At the HSE06 level, TaSnSe2 (space group P-6m2) (-2.25% uniaxial strain along [1-100], other dimensions held) shows a lowest optical phonon frequency at Γ (imaginary shown as negative) of 31.63 cm^-1.

According to r2SCAN+rVV10 with HSE06 band edges, a FeF<sub>2</sub>(110)/SiO<sub>2</sub>(100) (P4<sub>1</sub>2<sub>1</sub>2) junction has a hole barrier from the film into the substrate of 3.22 eV and an electron barrier from the substrate into the film of -0.630 eV.

At the r2SCAN level, Pd6Pt3Al (space group P21/m) shows a N(E<sub>F</sub>) including spin-orbit coupling of 1.00 per eV per atom.

According to r2SCAN+rVV10, the (110) surface plane of Bi1 In2 S4 (space group No. 126) (top layer half a plane of Bi, then S, from the bulk band edges) has a valence band maximum below the vacuum level of 5.54 eV.

According to r2SCAN, ilmenite-type zinc metagermanate has an E(VB) − E(VB−1) of 0.00 eV.

According to r2SCAN+rVV10, glassy ZnO-GeO<sub>2</sub> (26 mol% GeO<sub>2</sub>, balance ZnO) (remark: a learned potential made the glass) has a Born effective charge averaged over Ge atoms of 3.30 e, a Born effective charge averaged over O atoms of -1.92 e and a Born effective charge averaged over Zn atoms of 2.10 e.

According to PBEsol + SOC, Lu1 Sn2 Zn1 (space group No. 129) has a phonon energy at 50% accumulation of the 77 K electrical resistivity of 8.1 meV.

According to AMSET without the carriers' screening of phonons (r2SCAN's bands fitted to HSE06's, with spin-orbit coupling), SrY2Te4 (space group P2/m) has a p-type carrier mobility at 600 K computed with AMSET of 17 cm² V⁻¹ s⁻¹, a peak thermoelectric power factor (PF) for holes calculated with AMSET at 600 K of 4.5 μW/(cm K²), a Seebeck coefficient calculated with AMSET at 600 K and a hole concentration of 10¹⁹ cm⁻³ of 289 μV/K, a p-type zT_max at 600 K for an assumed κ<sub>lat</sub> of 0.18, a hole mobility μ<sub>h</sub> at 600 K along the second-highest-mobility axis (AMSET) of 21 cm² V⁻¹ s⁻¹ and a polar optical phonon scattering rate of holes in the pure crystal at 600 K of 227.1 per ps.

At the Eliashberg theory (on r2SCAN's linear response, with PBEsol's spin-orbit correction) level, ditantalum nitride (space group No. 162) shows an electronic heat capacity coefficient calculated with r2SCAN, after any correction for spin-orbit interaction of 3.03 mJ/(mol K²), a r2SCAN superconducting critical temperature from the anisotropic Eliashberg equations with any spin–orbit coupling (SOC) correction applied of 0.5 K, a r2SCAN electron-phonon coupling constant λ including any spin-orbit correction of 0.42, a T<sub>c</sub> from the isotropic Eliashberg equations using r2SCAN with any SOC correction applied of 0.5 K, a clean-limit London penetration depth (r2SCAN, with any spin-orbit correction) of 61 nm and a r2SCAN superconducting coherence length in the clean limit, including any spin-orbit correction of 1055 nm.

At the HSE06+D3 level, a sheet of LuOBr (space group R-3m) (1 layer) shows a ⟨d<sub>NN</sub>⟩ of 2.452 Å, a vertical distance between the top and bottom atoms of 6.600 Å and a lattice parameter a of 3.752 Å.

At the r2SCAN level, Ba5 Sn2 (space group No. 72) shows a mean Ba Bader volume of 37.1 Å^3 and a mean Sn Bader volume of 62.5 Å^3.

At the r2SCAN+rVV10 level, Bi1 Cs2 Sb1 Sr2 (space group No. 99) shows a Bi quadrupolar coupling magnitude of 99.2 MHz, a highest-frequency Bi NQR line of 16.5 MHz, an EFG V<sub>zz</sub> (Sb) of 3.57 ×10²¹ V/m², a Sb-site field-gradient asymmetry parameter of 0.00, a Sb quadrupolar coupling magnitude of 46.8 MHz and a highest-frequency Sb NQR line of 14.1 MHz.